First-principles data

the barium scandium aluminum oxide Ba₃ScAlO₆ [I4mm] was studied in rigid-ion Morse (force field), where its ΔE relative to the Cmcm configuration equals 28.57 meV atom⁻¹.